HSE06 predicts that Cu1 Na1 Pa1 Se3 in Cmcm has a calculated smallest valence-to-conduction band separation at the same k-point of 2.12 eV. r2SCAN shifted to the HSE06 gap predicts that Hf1 O6 Pb1 Ra2 in Fm-3m has a refractive index extrapolated to infinite wavelength of 2.11, an electronic contribution to the dielectric constant of 4.46, a real refractive index (589 nm) of 2.17, an Abbe's number of 23, a direct absorption onset at α = 1 μm⁻¹ of 3.76 eV and a calculated E_onset − Eg of 0.29 eV. r2SCAN predicts that Zr2TaAl in Pmmm has a Zr–Al nearest-neighbor distance of 2.96 Å and a Zr–Ta nearest-neighbor distance of 2.99 Å. r2SCAN gives lanthanum tantalum oxynitride (LaTaON2) in P21/c an occupation n_2p per O atom of 4.9, a DOS-weighted average of E − E_VBM over occupied O 2p states of -3.53 eV, an occupation n_2p per N atom of 4.1 and a DOS-weighted average of E − E_VBM over occupied N 2p states of -2.21 eV. r2SCAN predicts that the 121Sb Mössbauer parameters of Mg4 Ni5 Sb4 in R3m has a mean isomer shift δ with respect to InSb of 2.13 mm/s. r2SCAN gives La1 Pd3 Se4 in Pm-3n an enthalpy of formation of -0.99 eV/atom. r2SCAN predicts that Fe2 Ga1 Si1 in P4/mmm has a bulk resistivity times mean free path along the axis where the product is largest of 9.94 ×10⁻¹⁶ Ω m² and a spin polarisation of the current of -8 %. r2SCAN predicts that Cu4 Mg2 Sc1 Ti1 in P4/mmm has a L* of 75, a color coordinate a* of 1, a b* of 5 and a chroma in the CIE L*a*b* colour space of 5.